Calculated properties

* tetragonal Ba$_2$CuAuO$_4$ (space group P4/mmm): r²SCAN net spin moment (with spin-orbit coupling) 0.51 μB per formula unit
* La3Ir (space group Pnma): r²SCAN net spin moment (with spin-orbit coupling) 0.56 μB per formula unit
* tetragonal Ba$_5$Ga$_2$Sb (space group I4/mcm): r²SCAN net spin moment (with spin-orbit coupling) 2.41 μB per formula unit
* tetragonal Y$_5$PdTe$_4$ (space group I4/m): r²SCAN+rVV10 net spin moment (with spin-orbit coupling) 0.62 μB per formula unit